{"compound": "ReGe2", "space_group": "C2/m", "method": "LDA", "unit cell volume (12 atoms) [Å³]": 186.5}
{"compound": "ordered ZrSi₀.₂₅Ge₀.₇₅", "space_group": "Pmm2", "method": "GGA-PBEsol", "conventional cell volume [Å³]": 164.9, "number of atoms in the cell": 8}
{"compound": "NdCo₂As₂", "space_group": "I4/mmm", "method": "r²SCAN", "unit cell volume [Å³]": 165.1, "number of formula units Z": 2}
{"compound": "NaPbLaSn(P₂S₆)₂", "space_group": "P1", "method": "SCAN", "unit cell volume (20 atoms) [Å³]": 462.6, "volume per atom [Å³]": 23.13}
{"compound": "HfTaNbC₃", "space_group": "I4mm", "method": "SevenNet-l3i5 (machine-learned potential)", "volume of the conventional unit cell (12 atoms) [Å³]": 141.1}
{"compound": "TiV₃NiZn", "space_group": "I4/mmm", "method": "SevenNet-l3i5 (machine-learned potential)", "unit-cell volume (Z = 4) [Å³]": 327.9}
{"compound": "Fe₈Al₃", "space_group": "C2/m", "method": "r²SCAN", "unit cell volume (22 atoms) [Å³]": 269.9}
{"compound": "CdSnO₂", "space_group": "P4mm", "method": "CHGNet 0.3.0+D3(BJ) (machine-learned potential)", "cell volume (Z = 1) [Å³]": 63.27, "volume per atom [Å³]": 15.82}